DFT results

We ran r2SCAN on Sc2GeSe4 (P-1) and found that its unit cell volume (14 atoms) is 340.0 Å³.
We ran r2SCAN on BaB2O4 (Pbcn) and found that its volume of the conventional unit cell (Z = 4) is 394.8 Å³.